DFT results

Q: What does MS2 give for brunogeierite (Fe<sub>2</sub>GeO<sub>4</sub>)?
A: The magnetic moment is 0.00 μB/formula unit.

Q: What does DFT-r2SCAN give for Ga<sub>23</sub>Sn<sub>2</sub>As<sub>23</sub> [Pmm2]?
A: The magnetic moment is 0.00 μB/formula unit.

Task: estimate the r2SCAN+rVV10 result for K2La2Ti3O10 [I4/mmm].
Answer: magnetic moment 0.00 μB/formula unit

Q: What does r2SCAN+rVV10 give for NiIn<sub>2</sub>Te<sub>4</sub> [P-3m1]?
A: The magnetic moment is 0.00 μB/formula unit.

Task: estimate the DFT-r2SCAN result for Ti7V6N12 [R-3].
Answer: magnetic moment 0.01 μB/formula unit

Task: estimate the DFT-r2SCAN result for Nd2O2S [P-3m1] (remark: 4f moments left out).
Answer: magnetic moment 0.00 μB/formula unit

Task: estimate the DFT-HSE06 result for V<sub>6</sub>SiO<sub>8</sub> [P6<sub>3</sub>mc].
Answer: magnetic moment 0.00 μB/formula unit

Q: What does r2SCAN+rVV10 give for AgCd<sub>2</sub>GaTe<sub>4</sub> [I-4]?
A: The magnetic moment is 0.00 μB/formula unit.

Task: estimate the DFT-r2SCAN result for Ir2Pt6BeSi3 [P-4m2].
Answer: magnetic moment 0.00 μB/formula unit

Q: What does r2SCAN+U give for Y<sub>2</sub>FeO<sub>5</sub> [C2] (remark: the magnetic order is undecided)?
A: The magnetic moment is 0.00 μB/formula unit.

Task: estimate the DFT-r2SCAN result for Sc<sub>2</sub>GeTe<sub>4</sub> [R-3m].
Answer: magnetic moment 0.00 μB/formula unit

Task: estimate the r2SCAN+U result for double perovskite Ca<sub>2</sub>FeSbO<sub>6</sub>.
Answer: magnetic moment 0.00 μB/formula unit